Co5AgPd in P21/m
functional: MACE-MPA-0 (machine-learned potential)
cell volume V (14 atoms): 178.7 Å³